We ran r²SCAN+rVV10 on amorphous Si50Ge22Ti22Ba6 oxide (remark: a learned potential made the glass; this method failed its lab check; its conductivities tend to be low) and found that its Allen-Feldman thermal conductivity at 300 K is 0.700 W/(m K) and its thermal diffusivity at 300 K is 0.385 mm²/s.

When a-Nb₂O₅–TiO₂ (43.9 mol% Nb₂O₅, 56.1 mol% TiO₂) is calculated with r²SCAN+rVV10 (remark: a learned potential made the glass; this method failed its lab check; its conductivities tend to be low), the Allen-Feldman thermal conductivity at 300 K is 0.905 W/(m K) and the thermal diffusivity at 300 K is 0.390 mm²/s.

When a-HfO₂–SrO–Al₂O₃–BaO (53.3 mol% HfO₂, 24.4 mol% SrO, 11.1 mol% Al₂O₃, 11.1 mol% BaO) is calculated with r²SCAN+rVV10 (remark: a learned potential made the glass; this method failed its lab check; its conductivities tend to be low), the Allen-Feldman thermal conductivity at 300 K is 0.634 W/(m K) and the thermal diffusivity at 300 K is 0.291 mm²/s.

We ran r²SCAN+rVV10 on a-Ge₅Sb₂₇Se₆₈ (at.%) (remark: a learned potential made the glass; this method failed its lab check; its conductivities tend to be low) and found that its Allen-Feldman thermal conductivity at 300 K is 0.155 W/(m K) and its thermal diffusivity at 300 K is 0.117 mm²/s.

We ran r²SCAN+rVV10 on a-Y₀.₃₉Hf₀.₃₈La₀.₂₃O₀.₇₆N₀.₆₂ (remark: a learned potential made the glass; this method failed its lab check; its conductivities tend to be low) and found that its Allen-Feldman thermal conductivity at 300 K is 0.739 W/(m K) and its thermal diffusivity at 300 K is 0.349 mm²/s.

We ran r²SCAN+rVV10 on a-TiO₂–Nb₂O₅ (75.8 mol% TiO₂, 24.2 mol% Nb₂O₅) (remark: a learned potential made the glass; this method failed its lab check; its conductivities tend to be low) and found that its Allen-Feldman thermal conductivity at 300 K is 0.992 W/(m K) and its thermal diffusivity at 300 K is 0.408 mm²/s.

When amorphous As30Ge11Si11Te48 is calculated with r²SCAN+rVV10 (remark: a learned potential made the glass; this method failed its lab check; its conductivities tend to be low), the Allen-Feldman thermal conductivity at 300 K is 0.128 W/(m K) and the thermal diffusivity at 300 K is 0.104 mm²/s.

We ran r²SCAN+rVV10 on a-TiO₂–Bi₂O₃ (83 mol% TiO₂, 17 mol% Bi₂O₃) (remark: a learned potential made the glass; this method failed its lab check; its conductivities tend to be low) and found that its Allen-Feldman thermal conductivity at 300 K is 0.897 W/(m K) and its thermal diffusivity at 300 K is 0.365 mm²/s.

When a-ZrO₂-TiO₂-SiO₂ (molar ratio 39:35:26) is calculated with r²SCAN+rVV10 (remark: a learned potential made the glass; this method failed its lab check; its conductivities tend to be low), the Allen-Feldman thermal conductivity at 300 K is 0.939 W/(m K) and the thermal diffusivity at 300 K is 0.405 mm²/s.

When a-C₁₀N₁₁Si₇₉ (density 2.364 g/cm³) is calculated with r²SCAN+rVV10 (remark: a learned potential made the glass; this method failed its lab check; its conductivities tend to be low), the Allen-Feldman thermal conductivity at 300 K is 0.734 W/(m K) and the thermal diffusivity at 300 K is 0.421 mm²/s.

When a-Sb₅₉Te₁₂S₂₉ (at.%) is calculated with r²SCAN+rVV10 (remark: a learned potential made the glass; this method failed its lab check; its conductivities tend to be low), the Allen-Feldman thermal conductivity at 300 K is 0.161 W/(m K) and the thermal diffusivity at 300 K is 0.125 mm²/s.

We ran r²SCAN+rVV10 on amorphous Hf70Al21Ti9 oxide (remark: a learned potential made the glass; this method failed its lab check; its conductivities tend to be low) and found that its Allen-Feldman thermal conductivity at 300 K is 0.823 W/(m K) and its thermal diffusivity at 300 K is 0.327 mm²/s.

When a-Ge₂₂As₃₁Te₄₇ (at.%) is calculated with r²SCAN+rVV10 (remark: a learned potential made the glass; this method failed its lab check; its conductivities tend to be low), the Allen-Feldman thermal conductivity at 300 K is 0.139 W/(m K) and the thermal diffusivity at 300 K is 0.109 mm²/s.

When a-SiO₂–Al₂O₃–TiO₂ (57.1 mol% SiO₂, 14.3 mol% Al₂O₃, 28.6 mol% TiO₂) is calculated with r²SCAN+rVV10 (remark: a learned potential made the glass; this method failed its lab check; its conductivities tend to be low), the Allen-Feldman thermal conductivity at 300 K is 0.918 W/(m K) and the thermal diffusivity at 300 K is 0.477 mm²/s.

When a-Ge₂₃Te₉Se₆₈ (at.%) is calculated with r²SCAN+rVV10 (remark: a learned potential made the glass; this method failed its lab check; its conductivities tend to be low), the Allen-Feldman thermal conductivity at 300 K is 0.131 W/(m K) and the thermal diffusivity at 300 K is 0.105 mm²/s.

When a-Hf₀.₇₉La₀.₂₁O₁.₇N₀.₁₃ is calculated with r²SCAN+rVV10 (remark: a learned potential made the glass; this method failed its lab check; its conductivities tend to be low), the Allen-Feldman thermal conductivity at 300 K is 0.760 W/(m K) and the thermal diffusivity at 300 K is 0.322 mm²/s.

We ran r²SCAN+rVV10 on a-Ge₂₈As₂₇Te₂₆S₁₉ (at.%) (remark: a learned potential made the glass; this method failed its lab check; its conductivities tend to be low) and found that its Allen-Feldman thermal conductivity at 300 K is 0.151 W/(m K) and its thermal diffusivity at 300 K is 0.111 mm²/s.

When a-Hf₀.₅₁Y₀.₂₈Al₀.₂₁O₀.₇₅N₀.₆₇ is calculated with r²SCAN+rVV10 (remark: a learned potential made the glass; this method failed its lab check; its conductivities tend to be low), the Allen-Feldman thermal conductivity at 300 K is 0.755 W/(m K) and the thermal diffusivity at 300 K is 0.326 mm²/s.

We ran r²SCAN+rVV10 on a-HfO₂–Al₂O₃–La₂O₃ (54 mol% HfO₂, 24.1 mol% Al₂O₃, 21.9 mol% La₂O₃) (remark: a learned potential made the glass; this method failed its lab check; its conductivities tend to be low) and found that its Allen-Feldman thermal conductivity at 300 K is 0.765 W/(m K) and its thermal diffusivity at 300 K is 0.331 mm²/s.

We ran r²SCAN+rVV10 on a-Ge₂₅Sb₁₈Se₅₇ (at.%) (remark: a learned potential made the glass; this method failed its lab check; its conductivities tend to be low) and found that its Allen-Feldman thermal conductivity at 300 K is 0.164 W/(m K) and its thermal diffusivity at 300 K is 0.121 mm²/s.

When a-Al₂O₃–P₂O₅–B₂O₃ (52 mol% Al₂O₃, 27 mol% P₂O₅, 21 mol% B₂O₃) is calculated with r²SCAN+rVV10 (remark: a learned potential made the glass; this method failed its lab check; its conductivities tend to be low), the Allen-Feldman thermal conductivity at 300 K is 0.827 W/(m K) and the thermal diffusivity at 300 K is 0.429 mm²/s.

We ran r²SCAN+rVV10 on a-Si₉Te₆₂Se₂₉ (at.%) (remark: a learned potential made the glass; this method failed its lab check; its conductivities tend to be low) and found that its Allen-Feldman thermal conductivity at 300 K is 0.129 W/(m K) and its thermal diffusivity at 300 K is 0.111 mm²/s.

We ran r²SCAN+rVV10 on amorphous Si-Zr-Al-O-N (cation ratio Si:Zr:Al = 66:22:12, N/(N+O) = 0.66) (remark: a learned potential made the glass; this method failed its lab check; its conductivities tend to be low) and found that its Allen-Feldman thermal conductivity at 300 K is 1.01 W/(m K) and its thermal diffusivity at 300 K is 0.477 mm²/s.

When amorphous Si oxynitride with 40% N is calculated with r²SCAN+rVV10 (remark: a learned potential made the glass; this method failed its lab check; its conductivities tend to be low), the Allen-Feldman thermal conductivity at 300 K is 1.14 W/(m K) and the thermal diffusivity at 300 K is 0.588 mm²/s.

When amorphous C84H16 at 2.665 g/cm³ is calculated with r²SCAN+rVV10 (remark: a learned potential made the glass; the glass is under strong stress; this method failed its lab check; its conductivities tend to be low), the Allen-Feldman thermal conductivity at 300 K is 1.82 W/(m K) and the thermal diffusivity at 300 K is 0.929 mm²/s.

When a-ZrO₂–Al₂O₃–TiO₂ (74.2 mol% ZrO₂, 12.4 mol% Al₂O₃, 13.5 mol% TiO₂) is calculated with r²SCAN+rVV10 (remark: a learned potential made the glass; this method failed its lab check; its conductivities tend to be low), the Allen-Feldman thermal conductivity at 300 K is 1.06 W/(m K) and the thermal diffusivity at 300 K is 0.419 mm²/s.

When a-SnO₂–SiO₂–Ga₂O₃ (51.7 mol% SnO₂, 33.3 mol% SiO₂, 14.9 mol% Ga₂O₃) is calculated with r²SCAN+rVV10 (remark: a learned potential made the glass; this method failed its lab check; its conductivities tend to be low), the Allen-Feldman thermal conductivity at 300 K is 0.649 W/(m K) and the thermal diffusivity at 300 K is 0.294 mm²/s.

When a-HfO₂–TiO₂–Sc₂O₃ (78.3 mol% HfO₂, 15.9 mol% TiO₂, 5.8 mol% Sc₂O₃) is calculated with r²SCAN+rVV10 (remark: a learned potential made the glass; this method failed its lab check; its conductivities tend to be low), the Allen-Feldman thermal conductivity at 300 K is 0.868 W/(m K) and the thermal diffusivity at 300 K is 0.335 mm²/s.